First-principles data

According to r²SCAN, Tl3GeO6 (Cmc2_1) has an electrical resistivity at 300 K of 70.9 μΩ cm. At the PBEsol level, VIr3 (Pm-3m) shows an electrical resistivity at 300 K of 11.3 μΩ cm. According to r²SCAN, SrTa2Pt2 intermetallic (I4/mmm) has an electrical resistivity at 300 K of 15.7 μΩ cm. At the r²SCAN level, TiRuAuPt intermetallic (Pmmm) (in the unit cell of TiRuIrPt) shows an electrical resistivity at 300 K of 23.7 μΩ cm. According to r²SCAN, CaPdRhP2 (calcium palladium rhodium phosphide) (I-4m2) (in the unit cell of CaPdNiP2) has an electrical resistivity at 300 K of 24.7 μΩ cm. According to PBEsol, YGa (Cmcm) has an electrical resistivity at 300 K of 50.4 μΩ cm. At the PBEsol level, In2GaTe2Se (P-3m1) (-1.5% isotropic strain within the (11-20) plane) shows an electrical resistivity at 300 K of 23.1 μΩ cm. At the r²SCAN level, TmAl (Pbcm) shows an electrical resistivity at 300 K of 70.0 μΩ cm. At the PBEsol level, Zr2MoRu (Fm-3m) shows an electrical resistivity at 300 K of 11.3 μΩ cm. According to PBEsol, Mo5Al intermetallic (Cmmm) (in the unit cell of Nb5Al) has an electrical resistivity at 300 K of 52.1 μΩ cm. At the PBEsol level, Zr3PtRh2Zn3 intermetallic (P-62m) shows an electrical resistivity at 300 K of 75.9 μΩ cm. According to r²SCAN, Sc3Mg7N2 (scandium magnesium nitride) (P-3m1) has an electrical resistivity at 300 K of 14.8 μΩ cm. At the PBEsol level, ZrTiSi (zirconium titanium silicide) (P-62m) shows an electrical resistivity at 300 K of 36.0 μΩ cm. At the PBEsol level, TaHfW3 intermetallic (I4mm) (in the unit cell of TaNbW3) shows an electrical resistivity at 300 K of 8.6 μΩ cm. According to r²SCAN, BaPdSi (barium palladium silicide) (P2_13) has an electrical resistivity at 300 K of 39.0 μΩ cm. At the PBEsol level, PdNiGe (P4/nmm) shows an electrical resistivity at 300 K of 11.9 μΩ cm. At the r²SCAN level, ZrCu2Zn intermetallic (Fm-3m) shows an electrical resistivity at 300 K of 20.2 μΩ cm. At the PBEsol level, Heusler HfNi2Al shows an electrical resistivity at 300 K of 35.4 μΩ cm. At the r²SCAN level, CuTi4S8 (copper titanium sulfide) (F-43m) shows an electrical resistivity at 300 K of 130.0 μΩ cm. According to PBEsol, Hf2V2CN2 (Imm2) has an electrical resistivity at 300 K of 69.8 μΩ cm. At the r²SCAN level, Pt5ZnP (platinum zinc phosphide) (P4/mmm) shows an electrical resistivity at 300 K of 19.0 μΩ cm. According to PBEsol, Zr4Au3In intermetallic (P4/mmm) has an electrical resistivity at 300 K of 25.9 μΩ cm. According to PBEsol, TiMo2Sb (titanium molybdenum antimonide) (P4_2/mmc) has an electrical resistivity at 300 K of 25.5 μΩ cm. At the r²SCAN level, V2GaC (vanadium gallium carbide) (R-3m) shows an electrical resistivity at 300 K of 24.6 μΩ cm.